First-principles data

We ran DFT-r2SCAN on AlHf2V3 [R-3m] and found that its cell volume V (hexagonal axes) is 306.0 Å³ and its number of formula units Z is 3.
We ran revTPSS on D024 Pd3Zr and found that its cell volume V is 251.4 Å³ and its number of atoms in the cell is 16.
When Ag3CaMg2 [P4/mmm] is calculated with PET-OMat-S (machine-learned potential), the cell volume V is 125.4 Å³ and the number of atoms in the cell is 6.
We ran r2SCAN+rVV10 on As5B2In3 [I-4m2] and found that its cell volume V is 432.6 Å³ and its number of formula units Z is 2.
We ran DFT-r2SCAN on CsLaSeTe [R3m] and found that its cell volume V (hexagonal axes) is 481.4 Å³ and its number of formula units Z is 3.
When BrFe2P [R-3m] is calculated with DFT-PBEsol, the cell volume V (hexagonal axes, 12 atoms) is 173.1 Å³.
When calcite-type AlBO3 [R-3c] is calculated with r2SCAN+rVV10, the cell volume V (hexagonal axes) is 235.5 Å³ and the number of formula units Z is 6.
We ran DFT-PBE on GeSn [P63mc] and found that its cell volume V is 119.8 Å³ and its number of formula units Z is 2.
When orthorhombic BaF2 is calculated with DFT-PBE, the cell volume V (Z = 4) is 222.7 Å³.
When AlPd2V [P4/mmm] is calculated with DFT-PBEsol, the cell volume V is 55.38 Å³ and the number of atoms in the cell is 4.
When CuPPd [F-43m] is calculated with DFT-r2SCAN, the cell volume V (Z = 4) is 174.0 Å³ and the volume per atom is 14.50 Å³.
We ran DFT-HSE06 on Ag3As2Rb3 [R-3m] and found that its cell volume V (hexagonal axes, Z = 3) is 745.2 Å³ and its volume per atom is 31.05 Å³.
When Ba2O6TiZr [P4mm] is calculated with DFT-PBE, the cell volume V is 142.3 Å³ and the number of formula units Z is 1.
We ran DFT-PBEsol on tetragonal NaO3Ta [P4/mbm] and found that its cell volume V is 119.3 Å³ and its number of formula units Z is 2.
When HfN [F-43m] is calculated with PET-OMat-S (machine-learned potential), the cell volume V is 118.1 Å³, the number of atoms in the cell is 8 and the volume per atom is 14.76 Å³.
When Re3Si [Fm-3m] is calculated with DFT-r2SCAN, the cell volume V (16 atoms) is 224.4 Å³.
When As2In3P [I-4m2] is calculated with DFT-HSE06, the cell volume V (Z = 2) is 329.6 Å³.
We ran MACE-MPA-0 (machine-learned potential) on NiSeTe [P3m1] and found that its cell volume V (3 atoms) is 63.13 Å³ and its volume per atom is 21.04 Å³.
When CuGa2NiPd4 [P4/mmm] is calculated with DFT-HSE06, the cell volume V is 109.2 Å³, the number of atoms in the cell is 8 and the volume per atom is 13.65 Å³.
We ran optPBE-vdW on ordered PbZnS0.5Se1.5 [Pm] and found that its cell volume V is 204.8 Å³ and its number of atoms in the cell is 8.
When Mo2ReS8W [Pmm2] is calculated with PBE+D3(BJ), the cell volume V (Z = 1) is 206.6 Å³.
When ordered Si0.5Ge0.5 [I212121] is calculated with GFN1-xTB (tight binding), the cell volume V (16 atoms) is 369.6 Å³.
We ran HSE12s on Cu4ZrS4 [I-42m] and found that its cell volume V is 343.3 Å³, its number of formula units Z is 2 and its volume per atom is 19.07 Å³.
When Fe12CoNiPt2 [I4/mmm] is calculated with DFT-PBEsol, the cell volume V (32 atoms) is 377.1 Å³ and the volume per atom is 11.79 Å³.
We ran SevenNet-0 (machine-learned potential) on Al2HfO6Sr [I-42m] and found that its cell volume V is 206.7 Å³, its number of formula units Z is 2 and its volume per atom is 10.33 Å³.
When Ti4N4SO [Cm] is calculated with MACE-MPA-0+D3(BJ) (machine-learned potential), the cell volume V is 335.1 Å³ and the number of formula units Z is 2.
When AsGaIn2P2 [P-3m1] is calculated with DFT-PBEsol, the cell volume V is 118.4 Å³, the number of atoms in the cell is 6 and the volume per atom is 19.73 Å³.
We ran rVV10 on Al3As2Sb [P-3m1] and found that its cell volume V (Z = 1) is 126.9 Å³.
We ran BKS (force field) on alpha-quartz SiO2 [P3221] and found that its cell volume V is 114.5 Å³, its number of atoms in the cell is 9 and its volume per atom is 12.72 Å³.
When GeSe4Sn3 [Cm] is calculated with r2SCAN+rVV10, the cell volume V is 500.6 Å³, the number of formula units Z is 2 and the volume per atom is 31.29 Å³.
We ran DFT-r2SCAN on Sc6Te2Zn [P-62m] and found that its cell volume V is 201.3 Å³ and its number of atoms in the cell is 9.
When ordered ZrS1.5Se0.5 [C2/m] is calculated with PET-OMat-S+D3(BJ) (machine-learned potential), the cell volume V (24 atoms) is 552.9 Å³.